With r²SCAN, we obtain for Ga₂MgSiO₆ (space group R3) a volume of the conventional unit cell (hexagonal axes) of 275.8 Å³ and a number of atoms in the cell of 30.

With r2SCAN+rVV10, we obtain for C₆H₈O₃ (space group P2₁/c) a volume of the conventional unit cell of 553.5 Å³, a number of atoms in the cell of 68 and a volume per atom of 8.140 Å³.

Calculations on In₂Mg₂Sr₂Ba (space group R-3m) with PET-MAD-S 1.6 (machine-learned potential) yield a volume of the conventional unit cell (hexagonal axes, Z = 3) of 748.5 Å³.

With r2SCAN+rVV10, we obtain for SnTiY₂O₆ (space group P2₁/m) a volume of the conventional unit cell of 280.0 Å³ and a number of formula units Z of 2.